CH$_4$LiN$_3$ (lithium guanidinate) in P2$_1$/c was studied in r2SCAN+rVV10, where its electron effective mass equals 0.93 m0.
bismuth rhodium oxide (Bi$_3$Rh$_3$O$_{11}$) in P$\bar{3}$m1 was studied in r²SCAN, where its enthalpy of formation equals -1.0 eV/atom.
The (001) surface plane of C$_5$H$_9$Cl$_5$MoNO$_2$ in P2$_1$ (terminated by Cl (out of HCl) over H (out of HCl) and C, from the bulk band edges) was studied in HSE, where its surface electron affinity equals 3.5 eV.
lanthanum palladium germanide (La$_2$Pd$_6$Ge$_3$) in P$\bar{6}$2m was studied in r²SCAN, where its density of states at the Fermi energy equals 0.61 per eV per atom.
Within r2SCAN with HSE06 band edges, silicon on the magnesium site in CaMgSi$_2$O$_6$ (calcium magnesium metasilicate) in C2/c (remark: further charges may be stable) is found to have an unpaired-spin count for q = +2 of 0.00, an unpaired-spin count for q = +1 of 1 and an unpaired-spin count for q = 0 of 0.00.
CoRh$_2$Pt intermetallic in P4/mmm was studied in r²SCAN, where its abs(m$_{spin}$) on Co (SOC) equals 2.28 Bohr magnetons, its abs(m$_{spin}$) on Rh (SOC) equals 0.58 Bohr magnetons, its abs(m$_{spin}$) on Pt (SOC) equals 0.20 Bohr magnetons and its total spin magnetic moment with spin-orbit coupling equals 3.47 μB per formula unit.
NaTl2SbBr6 in P21/c was studied in r2SCAN+rVV10, where its Sb–Br nearest-neighbor distance equals 2.80 Å, its Na–Br nearest-neighbor distance equals 2.88 Å and its Tl–Br nearest-neighbor distance equals 3.27 Å.
Within r²SCAN, the (11$\bar{2}$0) surface plane of ScSbS$_3$ in R3c is found to have a surface ionization potential (IP) of 6.6 eV.
Within r²SCAN, a neutral vacancy on the hydrogen sublattice in YO(OH) (yttrium oxyhydroxide) in P2$_1$/m (H-rich growth conditions) is found to have a formation enthalpy of 2.8 eV.
CaCo$_2$SiB in I4mm was studied in r²SCAN, where its Ca 3d PDOS at E$_F$ (states/eV/Ca atom) equals 0.28, its Co 3d PDOS at E$_F$ (states/eV/Co atom) equals 0.56, its Si 3p PDOS at E$_F$ (states/eV/Si atom) equals 0.33 and its B 2p PDOS at E$_F$ (states/eV/B atom) equals 0.18.
Zn4O3S in I-42m was studied in r²SCAN, where its powder SHG coefficient equals 12.5 pm/V, its maximum SHG coefficient d for parallel pump and harmonic polarizations equals 17.1 pm/V and its nonlinear optical Miller delta δ$_M$ equals 0.211 pm/V.
Within r²SCAN, V$_4$CoRh$_4$ intermetallic in I4/mmm is found to have an average Bader volume of V of 10.8 Å³, an average Bader volume of Co of 11.2 Å³ and an average Bader volume of Rh of 16.2 Å³.